tetragonal EuCuOTe (space group P4/nmm, no. 129) by DFT (r2SCAN) -> net magnetization 0.00 μ_B/atom
monoclinic CrTi2Te4 (space group C2/m, no. 12), (110)-oriented surface, thickness t = 3.6 Å by HISS -> net magnetization 0.86 μ_B/atom
tetragonal MgScVS4 (space group P4122, no. 91) by r2SCAN+rVV10 (remark: the magnetic order is undecided) -> net magnetization 0.29 μ_B/atom
Sr2Lu2O5 (space group Pnma) by DFT (r2SCAN) -> net magnetization 0.00 μ_B/atom
tetragonal ZrIr2Fe (space group P4/mmm, no. 123) by optB88-vdW -> net magnetization 0.40 μ_B/atom
orthorhombic Ta3V2B6 (space group Cmmm, no. 65) by DFT (r2SCAN) -> net magnetization 0.00 μ_B/atom
Sc6GaSb2 (space group P-62m) by DFT (r2SCAN) -> net magnetization 0.66 μ_B/atom
Sc7S8 (space group Fm-3m) by DFT (r2SCAN) -> net magnetization 0.00 μ_B/atom
rhombohedral MgMnTc2O6 (space group R3, no. 146) by r2SCAN+U (remark: the magnetic order is undecided) -> net magnetization 0.00 μ_B/atom
rock-salt BaO (space group Fm-3m) by DFT (r2SCAN) -> net magnetization 0.00 μ_B/atom
monoclinic Au2TeS2 (space group C2/m, no. 12) by r2SCAN+rVV10 -> net magnetization 0.00 μ_B/atom
cubic CoScTe (space group F-43m, no. 216) by r2SCAN+rVV10 -> net magnetization 0.00 μ_B/atom